According to HSE06, FePS (space group P2/m, monoclinic) has a theoretical energy gap of 0.00 eV. In experiments on FePS (arsenopyrite type, P21/c), the band gap is 0.25 eV (ceramic, thermal gap, from data above 500 K, resistivity versus temperature).
According to LDA, a rock-salt lead monotelluride(110) slab (film thickness 6.8 Å) (remark: doubtful: it includes the strain energy of another functional's geometry) has a surface formation energy of 0.58 J m-2.
At the r2SCAN level, BaInO (space group P4/mmm, tetragonal) shows a bulk modulus of 57 GPa.
At the r2SCAN level, FrK2F3 (space group P-3m1, trigonal) shows a total (electronic + ionic) dielectric constant of 7.2.
At the r2SCAN+rVV10 level, Ba2Cu2Te2S (space group C2/m, monoclinic) (remark: without LO-TO splitting) shows an ω_max(Γ) of 260 1/cm.
According to r2SCAN, a random mixed crystal of TaTiAlC (space group P6_3/mmc, hexagonal) has a cell volume per atom of 14.0 Å^3/atom.
According to r2SCAN, AgCuF3 (space group C2/m) has a theoretical energy gap of 1.31 eV.
At the PBEsol level, RuRh2NiAl4 (space group P4mm) shows a D(E) averaged from about 0.2 eV below to about 0.2 eV above E_F of 0.276 states/eV per atom, a Hill-averaged shear modulus G_H of 112.1 GPa, a Young's modulus (Voigt–Reuss–Hill average) of 283.9 GPa, an elastic stiffness constant C11 of 326.4 GPa, an elastic stiffness constant C12 of 144.7 GPa and an elastic stiffness constant C13 of 131.7 GPa.